Computed values

Calculations on SrSnO3 (Imma) with r2SCAN+rVV10 yield a calculated density of 6.42 g/cm^3, a formation energy ΔE$_{cp}$ relative to the most competing phases of -49 meV atom⁻¹ and a cohesive energy of the solid of 5.35 eV/atom. In experiments on SrSnO3 (orthorhombic, Pnma), the density is 6.56 g/cm³ (powder, X-ray density).
With our DFT code (PBE-D3), we obtain for Mg ZIF with CN at position 2 and H at 4 and 5 a static relative permittivity of 2.72, a calculated density of 0.809 g/cm^3 and a maximum diameter of a sphere that can be included of 10.3 Å.
With PBEsol, we obtain for B2 ruthenium aluminide a K$_0$ of 221 GPa. Experiment gives it a bulk modulus of 208 GPa.
With r2SCAN, we obtain for MgBeIn$_2$Te$_5$ (#156) a magnetic moment per atom of 0.00 μB/atom.
Calculations on an atomically thin sheet of HfTiS$_2$Se$_2$ (#10) (layer number N = 1) with r2SCAN+D3(BJ) yield a computed smallest direct gap of 0.244 eV.
With PBEsol, we obtain for HgMgBi (#129) a volume per atom of 25.1 A^3/atom.
With r2SCAN, we obtain for Lu$_2$OsIr$_3$B$_4$ (#5) a K$_0$ of 206 GPa.
With PBE+D3(BJ), we obtain for an atomically thin sheet of hexagonal gallium telluride (#194) (4L) a cleavage energy E$_{cl}$ of 0.31 J/m2.
With r2SCAN, we obtain for Th$_2$Ga (#140) a rigidity modulus of 33 GPa and an E of 85 GPa.
Calculations on a (100)-oriented surface of InBi (indium bismuthide) (#129) (t$_{film}$ = 14.7 Å) with PET-OMAD-S (machine-learned potential) yield a γ$_{surf}$ of 0.45 J/m2.
With r2SCAN, we obtain for Pd3Zn (I4/mmm) a calculated density of 10.99 g/cm^3, a formation energy ΔE$_{cp}$ relative to the most competing phases of 24 meV atom⁻¹, a cohesive energy of the solid of 3.78 eV/atom and a Fermi-level density of states of 0.56 per eV per atom.
Calculations on an atomically thin sheet of GaTeCl (#58) (3L) with PBE+D3(BJ) yield a cleavage energy E$_{cl}$ of 0.27 J/m2.
Calculations on WSCl4 (P-1) with r2SCAN+D4 yield a magnetic moment per atom of 0.00 μB/atom.
With PBE, we obtain for NaLiSO$_4$ (lithium sodium sulfate) (#173) (remark: without LO-TO splitting) a highest optical phonon frequency at Γ of 1160 1/cm.
Calculations on Zr$_3$MoO$_8$ (#121) with r2SCAN yield a calculated density of 6.23 g/cm^3, a formation energy ΔE$_{cp}$ relative to the most competing phases of 82 meV atom⁻¹ and a cohesive energy of the solid of 7.04 eV/atom.
With VASP (PBEsol with hybrid band edges), we obtain for CuGaSe2, doped with 10^18.8 cm⁻³ Mg, grown at 650 °C with anion share 1 and copper share 0.75 a base-10 logarithm of the hole concentration per cm³ of 17.71 and a base-10 logarithm of the compensating charge per cubic centimeter of 20.23.